Calculated properties

[r²SCAN+rVV10] Ba3Sr2LaTe6 (C2/m, No. 12): calculated bandgap energy = 0.00 eV